We ran r2SCAN+rVV10 on NaYS$_{2}$ [R-3m, no. 166] and found that its volume of the unit cell (hexagonal axes, 12 atoms) is 267.8 Å³.

We ran DFT (PBE) on MnS [Fm-3m] (remark: not the ground state) and found that its volume of the unit cell (Z = 4) is 139.9 Å³ and its volume per atom is 17.48 Å³.

When YbReSi$_{2}$O$_{7}$ [C2, no. 5] is calculated with r2SCAN meta-GGA, the volume of the unit cell (22 atoms) is 261.8 Å³ and the volume per atom is 11.90 Å³.

When Ti$_{2}$MoAu [P4/mmm, no. 123] is calculated with r2SCAN meta-GGA, the volume of the unit cell (4 atoms) is 64.96 Å³.

We ran r2SCAN+U on TlMoF$_{4}$ [P4/mmm, no. 123] and found that its volume of the unit cell is 111.3 Å³, its number of formula units Z is 1 and its volume per atom is 18.55 Å³.

We ran DFT (PBEsol) on HfSiO$_{4}$ [I4$_{1}$md, no. 109] and found that its volume of the unit cell is 243.0 Å³, its number of formula units Z is 4 and its volume per atom is 10.13 Å³.

We ran PET-OMAD-S (machine-learned potential) on L21 Ru$_{2}$TiSn and found that its volume of the unit cell is 240.3 Å³ and its number of formula units Z is 4.

We ran DFT (PBEsol) on ScInTe$_{2}$ [R3m, no. 160] and found that its volume of the unit cell (hexagonal axes) is 350.7 Å³ and its number of formula units Z is 3.

We ran r2SCAN meta-GGA on SrMgGa$_{2}$Si [Imm2, no. 44] and found that its volume of the unit cell is 215.5 Å³ and its number of atoms in the cell is 10.

When FeCo4Ni3 [Pmm2] is calculated with DFT (PBEsol), the volume of the unit cell is 83.96 Å³ and the number of formula units Z is 1.

We ran DFT (PBEsol) on Li$_{3}$Ga$_{2}$AlO$_{6}$ [C2/m, no. 12] and found that its volume of the unit cell (24 atoms) is 206.0 Å³.

When 6H-ZnS [P63mc] is calculated with MACE-MPA-0 (machine-learned potential), the volume of the unit cell (Z = 6) is 242.7 Å³.

When WNi$_{3}$Pt$_{4}$ [I4/mmm, no. 139] is calculated with r2SCAN meta-GGA, the volume of the unit cell (16 atoms) is 218.6 Å³ and the volume per atom is 13.66 Å³.

We ran r2SCAN meta-GGA on chalcopyrite ZnGeP$_{2}$ and found that its volume of the unit cell is 318.9 Å³, its number of formula units Z is 4 and its volume per atom is 19.93 Å³.

When ZnAl$_{2}$SnO$_{5}$ [C2/m, no. 12] is calculated with r2SCAN+rVV10, the volume of the unit cell is 816.5 Å³, the number of formula units Z is 8 and the volume per atom is 11.34 Å³.

When TiNbCN [P4/mmm, no. 123] is calculated with DFT (PBEsol), the volume of the unit cell is 40.89 Å³ and the number of formula units Z is 1.